HfSnS3Se in P3m1 by rVV10 -> cell volume V 144.6 Å³, number of formula units Z 1
Cr3Si-type Nb₃Si by PET-OMAD-S (machine-learned potential) -> cell volume V 129.7 Å³, number of atoms in the cell 8
V₂Ni in P3̄m1 by DFT (r2SCAN) -> cell volume V 73.39 Å³, number of formula units Z 2
KHfPBr₂ in P6̄m2 by DFT (r2SCAN) -> cell volume V (5 atoms) 154.5 Å³